DFT results

Formula; Space group; Functional; Result
NaAs; P2₁/c; r²SCAN; cell volume (Z = 8) 374.6 Å³
Y2GeBr2; P-3m1; r2SCAN+rVV10; "cell volume 143.9 Å³; number of atoms in the cell 5"